VS2Br2 (No. 12) by r2SCAN+rVV10 -> net moment 1.0 μB/formula unit
AlIr2Co2Ti2Mg (No. 115) by r2SCAN -> total magnetic moment 0.00 μB per formula unit